DFT results

crystal	space group	method	onset of direct absorption at 1 per μm [eV]	calculated onset above band gap [eV]	onset of direct absorption at 10 per μm [eV]	direct absorption at 589 nm [per μm]	efficiency of an ideal solar cell 0.5 μm thick by direct absorption [%]
Ba$_2$CaZn$_3$F$_{12}$	No. 166	r2SCAN shifted to the HSE06 gap	8.20	1.40	8.72	0.00	0.0
Na2AgCeBr6	C2	r2SCAN+U shifted to the HSE06 gap	5.35	0.78	6.26	0.00	0.0